First-principles data

ScIrSn [P-62m] by hybrid DFT (HSE06) => electronic density of states near the Fermi level (within about 0.2 eV) 0.394 states/eV per atom